Computed values

Sr3Ag4In4 (Immm)
functional: DFT-r2SCAN
DOS(E_F): 0.42 per eV per atom

ZrRh5P (P4/mmm)
functional: DFT-r2SCAN
DOS(E_F): 0.53 per eV per atom

Sr4AuSn (C2/c)
functional: DFT-r2SCAN
DOS(E_F): 0.70 per eV per atom

La3Pd6Al2 (Im-3m)
functional: DFT-r2SCAN
DOS(E_F): 0.38 per eV per atom